Simulation summary

Formula & Space group & System & Theory & Result \\
\hline
CuLa$_2$P$_2$O & C2/m & at 600 K & r²SCAN & cubic forces at classical thermal displacements percent of harmonic 25; four phonon percent of heat carrying phonons scattering 8; tunnelling percent of conductivity 9 \\
RhGaCoO$_4$ & P4$_1$22 & at 300 K & r2SCAN+U & median free path (heat carriers) 210 nm; median speed (heat carriers) 3.5 km/s; median lifetime (heat carriers) 54 ps \\
CoBa$_2$N$_2$ & C2/m & - & HSE06 & computed band gap 1.17 eV \\
Ni$_4$CoV$_3$ & I4/mmm & - & r²SCAN & shear modulus 101 GPa; Young's modulus 262 GPa; Poisson ratio 0.30; density 8.21 g/cm³; hydrostatic bulk modulus 220 GPa; universal anisotropy index 2.3 \\